First-principles data

1. MgLu$_2$HfO$_6$ in R3: SevenNet-l3i5 (machine-learned potential) atomic volume 12.6 A^3/atom